Calculated properties

At the r2SCAN level, Co3Pt7Ga2 (Immm, No. 71) shows a conventional cell volume of 339.4 Å³, a number of formula units Z of 2 and a volume per atom of 14.14 Å³.